Computed values

According to r²SCAN+rVV10, Cu2Te4ThTl2 (C2/m, monoclinic) has a frequency of the lowest-lying optic mode at the zone centre of 16 cm⁻¹ and a phonon ω_max of 166 cm⁻¹.
According to r²SCAN+rVV10, B3BiS6 (P21/c, monoclinic) has a frequency of the lowest-lying optic mode at the zone centre of 19 cm⁻¹ and a maximum phonon frequency ω_max at Γ (with NAC) of 986 cm⁻¹.